First-principles data

formula	space group	functional	result
orthorhombic Pd<sub>5</sub>Ga<sub>3</sub> intermetallic	No. 65	r2SCAN meta-GGA	unit-cell volume 233.1 Å³; number of atoms in the cell 16
rhombohedral C<sub>4</sub>Cl<sub>3</sub>CoO<sub>4</sub>Pb	No. 146	r²SCAN+rVV10+SOC	unit cell volume (hexagonal axes) 765.4 Å³; number of formula units Z 3